Q: What does HSE give for CuIrNiS₄ [Imma, #74]?
A: The calculated energy band gap is 0.00 eV.

Task: estimate the HSE result for K3Tl(SeO3)2 [P-3].
Answer: calculated energy band gap 4.37 eV

Task: estimate the GAM result for Sc2InAlN4 [Pm].
Answer: calculated energy band gap 1.99 eV

Q: What does DFT-LDA give for AsISr₂ [R3̄m, #166] (remark: doubtful: the result may owe much to the strain of another method's geometry)?
A: The calculated energy band gap is 1.48 eV.

Q: What does HSE give for ordered Hg₀.₅Zn₀.₅S₀.₂₅Te₀.₇₅ [Pmmm, #47] (on the lattice of Hg2Sn2STe3)?
A: The calculated energy band gap is 0.00 eV.

Q: What does HSE give for AgAsMnS₃ [P4₃22, #95]?
A: The calculated energy band gap is 2.06 eV.

Task: estimate the r2SCAN+rVV10 result for CaCl₂IRb [P4/mmm, #123].
Answer: calculated energy band gap 5.07 eV

Task: estimate the HSE result for WMo2Se2S4 [P3m1].
Answer: calculated energy band gap 1.15 eV